DFT results

r²SCAN gives Sc3N2S (space group P63/mmc) an E_above_hull of 21 meV per atom, a cohesive energy E$_c$ of 6.24 eV per atom, a DOS at the Fermi level of 0.21 per eV per atom, a γ$_{band}$ of 3.00 mJ/(mol K²) and a density ρ of 4.05 g/cm3.
r²SCAN predicts that monoclinic NiO$_{12}$Os$_3$Rb$_2$ (space group C2) has an E_above_hull of 18 meV per atom, a cohesive energy E$_c$ of 4.89 eV per atom, a DOS at the Fermi level of 0.21 per eV per atom, a γ$_{band}$ of 9.0 mJ/(mol K²), a density ρ of 6.45 g/cm3 and a formation energy per atom including spin-orbit coupling of -1.307 eV per atom.
r²SCAN gives tetragonal Au$_2$LaPd$_4$ (space group I4/mmm) an E_above_hull of 20 meV per atom, a cohesive energy E$_c$ of 4.44 eV per atom, a DOS at the Fermi level of 0.37 per eV per atom, a γ$_{band}$ of 6.16 mJ/(mol K²), a density ρ of 12.45 g/cm3 and a formation energy per atom including spin-orbit coupling of -0.566 eV per atom.
r²SCAN gives orthorhombic Pd$_3$SbSr$_3$ (space group Cmcm) an E_above_hull of 121 meV per atom, a cohesive energy E$_c$ of 3.64 eV per atom, a DOS at the Fermi level of 0.62 per eV per atom, a γ$_{band}$ of 10.22 mJ/(mol K²), a density ρ of 6.39 g/cm3 and a formation energy per atom including spin-orbit coupling of -0.750 eV per atom.
As measured, Cu2GeSe3 (Imm2) has a density of 5.57 g/cm³. r²SCAN gives orthorhombic copper germanium selenide (Cu2GeSe3) an E_above_hull of 12 meV per atom, a cohesive energy E$_c$ of 3.50 eV per atom, a DOS at the Fermi level of 0.12 per eV per atom, a γ$_{band}$ of 1.68 mJ/(mol K²) and a density ρ of 5.60 g/cm3.
r²SCAN gives monoclinic Ag$_2$Sn$_4$Sr$_3$ (space group C2/m) an E_above_hull of 19 meV per atom, a cohesive energy E$_c$ of 3.25 eV per atom, a DOS at the Fermi level of 0.39 per eV per atom, a γ$_{band}$ of 8.19 mJ/(mol K²), a density ρ of 6.03 g/cm3 and a formation energy per atom including spin-orbit coupling of -0.569 eV per atom.
r2SCAN+rVV10 gives Cs2Np2Se5 (space group Cmce) an E_above_hull of 41 meV per atom, a cohesive energy E$_c$ of 4.36 eV per atom, a DOS at the Fermi level of 0.13 per eV per atom, a γ$_{band}$ of 2.79 mJ/(mol K²), a density ρ of 6.83 g/cm3 and a formation energy per atom including spin-orbit coupling of -1.581 eV per atom.
r²SCAN predicts that tetragonal Ga$_2$Ru$_4$ScZn (space group P4/mmm) has an E_above_hull of 69 meV per atom, a cohesive energy E$_c$ of 4.87 eV per atom, a DOS at the Fermi level of 0.77 per eV per atom, a γ$_{band}$ of 14.48 mJ/(mol K²) and a density ρ of 9.59 g/cm3.
r²SCAN gives orthorhombic Ga$_2$Mg$_3$ (space group Immm) an E_above_hull of 35 meV per atom, a cohesive energy E$_c$ of 2.29 eV per atom, a DOS at the Fermi level of 0.29 per eV per atom, a γ$_{band}$ of 3.45 mJ/(mol K²) and a density ρ of 3.52 g/cm3.
r²SCAN gives LiAg2Al (space group Fm-3m) an E_above_hull of 0.0 meV per atom, a cohesive energy E$_c$ of 2.95 eV per atom, a DOS at the Fermi level of 0.26 per eV per atom, a γ$_{band}$ of 2.44 mJ/(mol K²) and a density ρ of 6.68 g/cm3.
r2SCAN+rVV10 gives La3ZnO (space group Pm-3m) an E_above_hull of 29 meV per atom, a cohesive energy E$_c$ of 4.81 eV per atom, a DOS at the Fermi level of 0.64 per eV per atom, a γ$_{band}$ of 7.50 mJ/(mol K²) and a density ρ of 6.64 g/cm3.
r²SCAN predicts that MgGa6Al (space group P4/mmm) has an E_above_hull of 106 meV per atom, a cohesive energy E$_c$ of 2.75 eV per atom, a DOS at the Fermi level of 0.35 per eV per atom, a γ$_{band}$ of 6.64 mJ/(mol K²) and a density ρ of 5.57 g/cm3.
r²SCAN gives orthorhombic Co$_3$Hf$_8$Pd (space group C222) an E_above_hull of 81 meV per atom, a cohesive energy E$_c$ of 6.02 eV per atom, a DOS at the Fermi level of 0.62 per eV per atom, a γ$_{band}$ of 17.5 mJ/(mol K²), a density ρ of 12.84 g/cm3 and a formation energy per atom including spin-orbit coupling of -0.261 eV per atom.
r²SCAN gives cubic AlGeLa$_4$ (space group F$\bar{4}$3m) an E_above_hull of 100 meV per atom, a cohesive energy E$_c$ of 4.31 eV per atom, a DOS at the Fermi level of 0.91 per eV per atom, a γ$_{band}$ of 12.84 mJ/(mol K²) and a density ρ of 5.73 g/cm3.
r2SCAN+rVV10 predicts that GaSn2Sb (space group I-42d) has an E_above_hull of 82 meV per atom, a cohesive energy E$_c$ of 3.21 eV per atom, a DOS at the Fermi level of 0.007 per eV per atom, a γ$_{band}$ of 0.068 mJ/(mol K²), a density ρ of 5.59 g/cm3 and a formation energy per atom including spin-orbit coupling of -0.021 eV per atom.
r²SCAN gives tetragonal AlMg$_3$Pt$_4$ (space group P4/mmm) an E_above_hull of 9 meV per atom, a cohesive energy E$_c$ of 4.90 eV per atom, a DOS at the Fermi level of 0.27 per eV per atom, a γ$_{band}$ of 5.04 mJ/(mol K²), a density ρ of 12.01 g/cm3 and a formation energy per atom including spin-orbit coupling of -0.934 eV per atom.
r²SCAN gives orthorhombic CuLa$_3$Si$_2$ (space group Pnma) an E_above_hull of 6 meV per atom, a cohesive energy E$_c$ of 4.81 eV per atom, a DOS at the Fermi level of 0.48 per eV per atom, a γ$_{band}$ of 6.78 mJ/(mol K²) and a density ρ of 5.63 g/cm3.
r²SCAN gives orthorhombic Al$_6$MgRu$_5$ (space group Immm) an E_above_hull of 0.0 meV per atom, a cohesive energy E$_c$ of 5.25 eV per atom, a DOS at the Fermi level of 0.22 per eV per atom, a γ$_{band}$ of 6.2 mJ/(mol K²) and a density ρ of 6.98 g/cm3.
r²SCAN predicts that orthorhombic InPd$_2$Sr (space group Pmma) has an E_above_hull of 43 meV per atom, a cohesive energy E$_c$ of 3.76 eV per atom, a DOS at the Fermi level of 0.39 per eV per atom, a γ$_{band}$ of 3.72 mJ/(mol K²) and a density ρ of 7.58 g/cm3.
r²SCAN predicts that tetragonal Ca$_3$N$_2$Sn$_2$ (space group I4/mmm) has an E_above_hull of 1 meV per atom, a cohesive energy E$_c$ of 4.00 eV per atom, a DOS at the Fermi level of 0.28 per eV per atom, a γ$_{band}$ of 4.55 mJ/(mol K²), a density ρ of 4.57 g/cm3 and a formation energy per atom including spin-orbit coupling of -0.805 eV per atom.
r²SCAN predicts that tetragonal Al$_4$Ba$_2$Ge$_3$Zn (space group P$\bar{4}$m2) has an E_above_hull of 92 meV per atom, a cohesive energy E$_c$ of 3.51 eV per atom, a DOS at the Fermi level of 0.25 per eV per atom, a γ$_{band}$ of 5.9 mJ/(mol K²) and a density ρ of 4.87 g/cm3.
r²SCAN predicts that cubic Ni$_4$PtTi (space group F$\bar{4}$3m) has an E_above_hull of 48 meV per atom, a cohesive energy E$_c$ of 5.23 eV per atom, a DOS at the Fermi level of 0.71 per eV per atom, a γ$_{band}$ of 9.96 mJ/(mol K²), a density ρ of 11.05 g/cm3 and a formation energy per atom including spin-orbit coupling of -0.394 eV per atom.
r²SCAN predicts that tetragonal CuSn$_4$Sr$_2$Zn$_3$ (space group P$\bar{4}$m2) has an E_above_hull of 28 meV per atom, a cohesive energy E$_c$ of 2.87 eV per atom, a DOS at the Fermi level of 0.29 per eV per atom, a γ$_{band}$ of 6.9 mJ/(mol K²), a density ρ of 6.35 g/cm3 and a formation energy per atom including spin-orbit coupling of -0.381 eV per atom.
r²SCAN predicts that hexagonal Ru$_{12}$Sc$_2$Si$_7$ (space group P$\bar{6}$) has an E_above_hull of 93 meV per atom, a cohesive energy E$_c$ of 6.10 eV per atom, a DOS at the Fermi level of 0.92 per eV per atom, a γ$_{band}$ of 45.6 mJ/(mol K²) and a density ρ of 8.26 g/cm3.
r²SCAN gives monoclinic CuFePt$_3$ (space group C2/c) an E_above_hull of 52 meV per atom, a cohesive energy E$_c$ of 5.36 eV per atom, a DOS at the Fermi level of 0.62 per eV per atom, a γ$_{band}$ of 7.35 mJ/(mol K²), a density ρ of 16.59 g/cm3 and a formation energy per atom including spin-orbit coupling of -0.218 eV per atom.
r²SCAN predicts that hexagonal Ru$_2$Y$_3$ (space group P6$_3$/m) has an E_above_hull of 79 meV per atom, a cohesive energy E$_c$ of 5.24 eV per atom, a DOS at the Fermi level of 0.60 per eV per atom, a γ$_{band}$ of 7.10 mJ/(mol K²) and a density ρ of 6.56 g/cm3.
r²SCAN gives monoclinic CoFeSi$_2$ (space group P2$_1$) an E_above_hull of 0.0 meV per atom, a cohesive energy E$_c$ of 5.08 eV per atom, a DOS at the Fermi level of 0.14 per eV per atom, a γ$_{band}$ of 1.28 mJ/(mol K²) and a density ρ of 6.63 g/cm3.
r²SCAN predicts that Mn2CoPt8 (space group C2/m) has an E_above_hull of 78 meV per atom, a cohesive energy E$_c$ of 5.49 eV per atom, a DOS at the Fermi level of 0.72 per eV per atom, a γ$_{band}$ of 18.6 mJ/(mol K²), a density ρ of 17.61 g/cm3 and a formation energy per atom including spin-orbit coupling of -0.320 eV per atom.
r²SCAN predicts that Pd6S (space group P-31c) has an E_above_hull of 4 meV per atom, a cohesive energy E$_c$ of 4.09 eV per atom, a DOS at the Fermi level of 0.57 per eV per atom, a γ$_{band}$ of 9.45 mJ/(mol K²) and a density ρ of 10.38 g/cm3.
r²SCAN gives tetragonal HfPd$_5$Zn$_4$ (space group P4/mmm) an E_above_hull of 39 meV per atom, a cohesive energy E$_c$ of 3.87 eV per atom, a DOS at the Fermi level of 0.41 per eV per atom, a γ$_{band}$ of 9.6 mJ/(mol K²), a density ρ of 10.98 g/cm3 and a formation energy per atom including spin-orbit coupling of -0.596 eV per atom.
r²SCAN gives tetragonal Cr$_3$GaPd$_{12}$ (space group P4/mmm) an E_above_hull of 13 meV per atom, a cohesive energy E$_c$ of 4.14 eV per atom, a DOS at the Fermi level of 1.18 per eV per atom, a γ$_{band}$ of 44.6 mJ/(mol K²) and a density ρ of 10.6 g/cm3.
r²SCAN predicts that ScZr3Al8 (space group R3m) has an E_above_hull of 4 meV per atom, a cohesive energy E$_c$ of 4.74 eV per atom, a DOS at the Fermi level of 0.42 per eV per atom, a γ$_{band}$ of 12.0 mJ/(mol K²) and a density ρ of 4.19 g/cm3.